Within r2SCAN+rVV10, C₃H₁₀N₂O₃ [P2₁/c] is found to have an average atomic basin volume of carbon from Bader analysis of 6.3 Å³, an average atomic basin volume of hydrogen from Bader analysis of 3.8 Å³, an average atomic basin volume of oxygen from Bader analysis of 16.7 Å³ and an average atomic basin volume of nitrogen from Bader analysis of 13.0 Å³.

SmZnSn [P6₃/mmc] was studied in r²SCAN (remark: 4f moments left out), where its magnetic moment per atom equals 0.00 μB/atom.

Within r2SCAN with spin–orbit coupling, electrons as charge carriers in BiTeCl [P6₃mc] (remark: The undoped crystal's own electrons and holes change the coefficient by 10 μV/K or more up to 10¹⁸ per cm³ at 900 K, and the second set's often at heavier doping and lower temperature too. Those values hang on the gap, and on giving electrons and holes the same relaxation time. r2SCAN usually makes a gap too narrow. HSE06 gives these bands a gap of 0.78 eV) is found to have a S at carrier concentration 1e+18 cm⁻³ and T = 300 K of -334 uV/K, a S at carrier concentration 1e+19 cm⁻³ and T = 300 K of -152 uV/K and a S at carrier concentration 1e+20 cm⁻³ and T = 300 K of -51 uV/K.

The (001) surface of Zr4GaN2 [Cmcm] (ending in Zr over N) was studied in r²SCAN, where its work function Φ equals 3.58 eV.

Ba2TaO4 [I4/mmm] was studied in r²SCAN, where its cell volume per atom equals 16.0 Å³/atom.

Within r2SCAN and r2SCAN+rVV10, Ba₂CaAs₂ [P2₁/c] is found to have an ε(0) of 16.4.

Fe2NiPd6 [Fmmm] was studied in r²SCAN, where its elastic constant C11 equals 238 GPa, its elastic constant C12 equals 166 GPa, its elastic constant C13 equals 137 GPa, its elastic constant C22 equals 232 GPa, its elastic constant C23 equals 160 GPa and its elastic constant C33 equals 239 GPa.

PtO2 on SnS2 was studied in r2SCAN+rVV10 with HSE06 band edges, where its conduction-band offset (PtO₂ minus SnS₂) equals 0.190 eV.